First-principles data

Pd8Cu2Si [C2/m, #12] | DFT-r2SCAN | volume: 14.4 Å³ per atom
InSn4Te5 [R-3m, #166] | r²SCAN+rVV10 | bulk modulus B: 47 GPa
BaCaZn2Sn2 [P-3m1] | DFT-r2SCAN | shear modulus G: 32.0 GPa | Young's modulus E: 76.3 GPa | Poisson ratio (ν): 0.19 | ρ_calc: 5.41 g/cm3 | bulk modulus B: 37.4 GPa | elastic anisotropy (universal index): 1.1
Y5AgS8 [I-4, #82] | DFT-r2SCAN | ion-clamped dielectric constant: 7.58 | ε_ion: 16.5 | index of refraction: 2.75 | linear birefringence: 0.017 | sub-bandgap reflectance: 0.218 | αe: 47.7 Å³ per formula unit
Zr2Au4Al3 [Cmce, #64] | DFT-r2SCAN | unsigned on-site spin magnetic moment (Zr, w/ SOC): 0.18 μB | spin contribution to the total magnetic moment with SOC: 0.60 μB per formula unit
CaNbF6 [P-1] | DFT-r2SCAN | Nb quadrupolar coupling magnitude: 106 MHz | highest ν_NQR(Nb): 17.7 MHz
IrBrCl2 [Cm] | r²SCAN+SOC | spin-splitting energy ΔE (VB): 15 meV | VB spin-splitting coefficient α: 0.06 eV Å | conduction band spin-splitting energy: 15 meV
TiTaRh6 [P4/mmm] | DFT-r2SCAN | volume-normalised absorption cross-section of a small spherical particle in water over 400–700 nm: 6.5 μm²/μm³ | volume-normalised absorption cross-section of a small spherical particle in water over 700–1350 nm: 3.3 μm²/μm³
CrRh5Ir2 [I4/mmm, #139] | DFT-r2SCAN | unscreened Drude plasma frequency ħω_p: 7.16 eV | minimum unscreened plasma energy over polarizations: 6.61 eV | lowest plasmon energy: 9.04 eV | plasmonic FOM (−Re ε/Im ε) at 633 nm: 0.62 | opaque-surface solar absorptance α_sol: 22 % | daylight transmittance of a 10 nm film: 9 %
Cs2NaCrBr6 [P-3m1] | r²SCAN+U+rVV10 shifted to the HSE06 gap | refractive index for 589 nm light polarised normal to the c axis: 1.92 | refractive index along the c axis at 589 nm: 1.89
B2 MnPd [Pm-3m], +2% biaxial strain in the (110) plane | DFT (LDA) (remark: not the ground state; doubtful) | average electron speed at the Fermi level: 4.379 10⁵ m/s | strain energy per atom: 8.853 meV/atom
Zr3NbAl2C2 [P-6m2, #187] | WC (remark: doubtful: it includes the strain energy of another functional's geometry) | ΔEf: -0.69 eV atom⁻¹